DFT results

With r2SCAN meta-GGA, we obtain for a EuFe₄P₁₂(110) slab (Im-3) (terminated by 2 P, with Fe₂P₂ beneath and, on the other side, P-terminated, with 2 P beneath) a γ_avg of 1.60 J m-2 and an average tensile surface stress (τ_11 + τ_22)/2 of -0.3 N/m.